Calculated properties

Q: What does rev-vdW-DF2 give for NbMo3S4Se4 (space group P-6m2)?
A: The conventional cell volume (Z = 1) is 232.9 Å³.

Q: What does r2SCAN+rVV10 give for Br2 Hg1 N2 (space group C2/m)?
A: The conventional cell volume is 274.9 Å³, the number of atoms in the cell is 10 and the volume per atom is 27.49 Å³.